LuY$_{7}$Ta$_{24}$N$_{48}$ (space group Cm) by r²SCANh => net moment per formula unit 0.00 μB
Ag$_{6}$SbF$_{12}$ (space group R$\bar{3}$) by r²SCAN+rVV10 (remark: the magnetic order is undecided) => net moment per formula unit 1.00 μB